First-principles data

[r2SCAN with hybrid band edges] ML WSe₂ covered by a-Ti₀.₆Ca₀.₄O₁.₆ (remark: a learned potential made the glass; this method failed its lab check): conduction-edge offset (Ti₀.₆Ca₀.₄O₁.₆ minus WSe₂) = 1.178 eV, valence-edge offset (barrier for holes from WSe₂ into Ti₀.₆Ca₀.₄O₁.₆) = 2.547 eV
[r2SCAN with HSE06 band edges] ErSi on top of GaN(0001) (remark: this method failed its lab check; 4f levels left out): Schottky barrier Φn = 0.56 eV, Schottky barrier Φp = 2.59 eV
[r2SCAN+rVV10 with HSE06 band edges] Pm3̄m NbO(110)/I4̄2d ZnSnAs₂(110) (remark: this method failed a lab check: a barrier's change between two metals on one substrate): Schottky barrier Φn = 0.11 eV, Schottky barrier Φp = 0.53 eV
[r2SCAN+rVV10 with HSE06 band edges] R32 Ni₃S₂(101̄1)/I4₁/a BaMoO₄(001) (remark: this method failed a lab check: a barrier's change between two metals on one substrate): Schottky barrier Φn = 1.51 eV, Schottky barrier Φp = 4.02 eV
[r2SCAN with HSE06 band edges] Ti₃SiC₂ on top of ZnS(110) (remark: this method failed a lab check: a barrier's change between two contacts on one III–V crystal; this method failed a lab check: a barrier's change between two nitrides or other such compounds on Si or Ge): Schottky barrier Φn = 1.05 eV, Schottky barrier Φp = 2.31 eV
[r2SCAN with HSE06 band edges] YIr on top of AlGaN₂(101̄0) (remark: this method failed its lab check): Schottky barrier Φn = 1.93 eV, Schottky barrier Φp = 2.26 eV
[r2SCAN+rVV10 with HSE06 band edges] P4/nmm ZrSiS(001) on R-3m CaCN2(01-12) (remark: this method failed a lab check: a barrier's change between two metals on one substrate): Schottky barrier Φn = 3.08 eV, Schottky barrier Φp = 1.77 eV
[r2SCAN+rVV10 with HSE06 band edges] interface between Tl(0001) and BaO-terminated BaZrO₃(001) (cubic perovskite type): Schottky barrier Φn = 1.83 eV
[r2SCAN+rVV10 with HSE06 band edges] P3̄m1 Co₂AlSi₂(011̄1)/Pbcm PbO(100) (remark: this method failed a lab check: a barrier's change between two metals on one substrate): Schottky barrier Φn = 1.27 eV, Schottky barrier Φp = 1.63 eV
[r2SCAN+rVV10 with HSE06 band edges] P6₃/mmc Ti₂GaC(0001)/Pbcn BiVO₄(010) (remark: this method failed a lab check: a barrier's change between two metals on one substrate): Schottky barrier Φn = 0.334 eV, Schottky barrier Φp = 3.22 eV
[r2SCAN+rVV10 with HSE06 band edges] Cmcm Zr₃AlN(001)/F4̄3m AlSb(110) (remark: this method failed a lab check: a barrier's change between two metals on one substrate): Schottky barrier Φn = 1.02 eV, Schottky barrier Φp = 0.53 eV
[r2SCAN+rVV10 with HSE06 band edges] Pm3̄m HoHg(100)/Pbca HfO₂(010) (remark: this method failed a lab check: a barrier's change between two metals on one substrate; 4f levels left out): Schottky barrier Φn = 0.98 eV, Schottky barrier Φp = 5.03 eV
[r2SCAN+rVV10 with HSE06 band edges] Cu(001) on Sr-ended SrHfO3(010) (orthorhombic perovskite structure): Schottky barrier Φn = 2.45 eV
[r2SCAN+rVV10 with HSE06 band edges] P6₃/mmc Ti₂AlN(101̄0)/Pnma GeS(100) (remark: this method failed a lab check: a barrier's change between two metals on one substrate): Schottky barrier Φn = 0.466 eV, Schottky barrier Φp = 1.22 eV
[r2SCAN+rVV10 with HSE06 band edges] Im-3m Fe(100) on Pnma CaZrO3(010) (remark: this method failed a lab check: a barrier's change between two metals on one substrate): Schottky barrier Φn = 1.70 eV, Schottky barrier Φp = 3.93 eV
[r2SCAN+rVV10 with HSE06 band edges] interface between Pt(001) and LaInO₃(100) (orthorhombic perovskite type): Schottky barrier Φn = 2.02 eV
[r2SCAN with HSE06 band edges] PdGa on top of GaN(101̄0) (remark: this method failed its lab check): Schottky barrier Φn = 1.32 eV, Schottky barrier Φp = 1.83 eV
[r2SCAN+rVV10 with HSE06 band edges] interface between TiAl(101) and ZrSiO₄(100) (zircon type): Schottky barrier Φn = 1.68 eV
[r2SCAN+rVV10 with HSE06 band edges] P4/mmm MnPt(110)/I4/mmm Nd₂O₂Te(102) (remark: this method failed a lab check: a barrier's change between two metals on one substrate; 4f levels left out): Schottky barrier Φn = 1.47 eV, Schottky barrier Φp = 0.70 eV
[r2SCAN+rVV10 with HSE06 band edges] Cmcm TiSi₂(010)/F4̄3m GaP(100), lattice match 2 (remark: this method failed a lab check: a barrier's change between two metals on one substrate): Schottky barrier Φn = 1.63 eV, Schottky barrier Φp = 0.580 eV
[r2SCAN with HSE06 band edges] RhSi on Ge(001): Schottky barrier Φn = 0.635 eV, Schottky barrier Φp = 0.0172 eV
[r2SCAN meta-GGA] Ge→P substitution at the PtGe₂(100)/Ge(001) junction interface, areal density 1.55 × 10¹⁴ cm⁻² (remark: the Fermi level reaches a band edge; a lone dopant may differ; an idealized interface; this method failed its lab check): Schottky barrier height for electrons = 0.48 eV, p-type Schottky barrier height = -0.13 eV
[r2SCAN+rVV10 with HSE06 band edges] P2₁3 CoSi(100)/Amm2 BaTiO₃(100) (remark: this method failed a lab check: a barrier's change between two metals on one substrate): Schottky barrier Φn = 0.288 eV, Schottky barrier Φp = 3.23 eV
[r2SCAN+rVV10 with HSE06 band edges] I4/mmm TiGa3(101) on P3121 Te(10-10) (remark: this method failed a lab check: a barrier's change between two metals on one substrate): Schottky barrier Φn = 0.22 eV, Schottky barrier Φp = 0.20 eV
[r2SCAN+rVV10 with HSE06 band edges] Pd(111) on KBr(001) (rock salt structure): Schottky barrier Φn = 2.43 eV
[r2SCAN+rVV10 with HSE06 band edges] Im3̄m Cr(100)/Pm3̄m BaSnO₃(100) (remark: this method failed a lab check: a barrier's change between two metals on one substrate): Schottky barrier Φn = -0.80 eV, Schottky barrier Φp = 3.38 eV
[r2SCAN with HSE06 band edges] MoNi₄ on top of AlGaAs₂(001) (remark: this method failed its lab check): Schottky barrier Φn = 0.92 eV, Schottky barrier Φp = 0.82 eV
[r2SCAN with HSE06 band edges] Zn on top of BAs(001) (remark: this method failed a lab check: a barrier's change between two contacts on one III–V crystal; this method failed a lab check: a barrier's change between two nitrides or other such compounds on Si or Ge): Schottky barrier Φn = 1.36 eV, Schottky barrier Φp = 0.40 eV
[r2SCAN+rVV10 with HSE06 band edges] Fm-3m Pt(100) on F-43m CdSe(110), fit 2 (remark: this method failed a lab check: a barrier's change between two metals on one substrate): Schottky barrier Φn = 0.183 eV, Schottky barrier Φp = 1.21 eV; vs experimental value: Pt on CdSe: Schottky barrier for electrons = 0.37 eV (300 K, n-type, highest reported value)
[r2SCAN with HSE06 band edges] NiSi₂ on top of Si(001), with Mg segregation (remark: this method failed its lab check): Schottky barrier Φn = 0.36 eV, Schottky barrier Φp = 0.76 eV
[r2SCAN with HSE06 band edges] ZrCu₅ on top of CdZnTe₂(001) (remark: this method failed its lab check): Schottky barrier Φn = 0.83 eV, Schottky barrier Φp = 0.64 eV
[r2SCAN+rVV10 with HSE06 band edges] ML PtSe₂/TiC(100) (remark: this method failed a lab check: a barrier's change between two contacts, against spectra): Schottky barrier Φn = 0.648 eV, Schottky barrier Φp = 1.09 eV